DFT-r2SCAN run on Ba2Au3Sn6 in P-62m finished: volume of the conventional unit cell (11 atoms) = 308.3 Å³
DFT-PBE run on Hf2TaNbC4 in P4/mmm finished: volume of the conventional unit cell = 94.89 Å³, number of formula units Z = 1
PBE+U run on Ni3SnTeO8 in Fdd2 finished: volume of the conventional unit cell (104 atoms) = 1255 Å³
DFT-r2SCAN run on Na4HgPu3S8 in R-3m finished: volume of the conventional unit cell (hexagonal axes, 48 atoms) = 1113 Å³, volume per atom = 23.18 Å³
PET-OMAD-S (machine-learned potential) run on NiSi2 in Fm-3m finished: volume of the conventional unit cell = 157.0 Å³, number of atoms in the cell = 12
r²SCAN+rVV10 run on NbIn7Sb8 in F-43m finished: volume of the conventional unit cell (Z = 4) = 2204 Å³
DFT-PBE run on Li8S3O in Pm-3m finished: volume of the conventional unit cell = 162.2 Å³, number of formula units Z = 1
DFT-PBEsol run on PdAuSn2 in P-3m1 finished: volume of the conventional unit cell (4 atoms) = 83.70 Å³
DFT-PBE run on VMoN2 in P4/mmm finished: volume of the conventional unit cell (Z = 1) = 38.67 Å³
SOGGA run on Sr2AsBr in I4_1/amd finished: volume of the conventional unit cell (Z = 4) = 498.4 Å³
DFT-r2SCAN run on CoPt6Cu in P4/mmm finished: volume of the conventional unit cell = 115.6 Å³, number of formula units Z = 1, volume per atom = 14.45 Å³
r²SCAN+rVV10 run on Be4SnS4 in I4/m finished: volume of the conventional unit cell = 284.8 Å³, number of atoms in the cell = 18, volume per atom = 15.82 Å³
r²SCAN+U+rVV10 run on SrMnI4 in I4_1/a finished: volume of the conventional unit cell (Z = 4) = 934.1 Å³, volume per atom = 38.92 Å³
DFT (LDA) run on Na2Bi2O2SSe in P4mm finished: volume of the conventional unit cell (8 atoms) = 148.6 Å³, volume per atom = 18.58 Å³
DFT-r2SCAN run on Be2Si2P3As in C2 finished: volume of the conventional unit cell (16 atoms) = 275.4 Å³
DFT-r2SCAN run on Ti4CO4 in C2/m finished: volume of the conventional unit cell (18 atoms) = 188.8 Å³
r²SCAN+rVV10 run on K2NaBAs2 in Immm finished: volume of the conventional unit cell = 350.3 Å³, number of formula units Z = 2
DFT-r2SCAN run on Cu2Co(CN)3 in Cmc2_1 finished: volume of the conventional unit cell = 464.4 Å³, number of formula units Z = 4
DFT (LDA) run on Hg2SeTe in P4/mmm finished: volume of the conventional unit cell = 97.14 Å³, number of formula units Z = 1, volume per atom = 24.28 Å³
r²SCAN+U+rVV10 run on KHgCoCl5 in C2/c finished: volume of the conventional unit cell = 854.7 Å³, number of atoms in the cell = 32, volume per atom = 26.71 Å³
DFT-r2SCAN run on InGa3Al4SbAs7 in P1 finished: volume of the conventional unit cell = 388.6 Å³, number of formula units Z = 1
DFT-PBEsol run on Cu2GaAlS2Se2 in C2 finished: volume of the conventional unit cell = 315.8 Å³, number of formula units Z = 2, volume per atom = 19.74 Å³
vdW-DF3-opt1 run on AuF3 (auric fluoride) in R-3m finished: volume of the conventional unit cell (hexagonal axes, 12 atoms) = 215.2 Å³
DFT-r2SCAN run on Ca2Al4TeSe7 in Pm finished: volume of the conventional unit cell = 369.0 Å³, number of formula units Z = 1, volume per atom = 26.36 Å³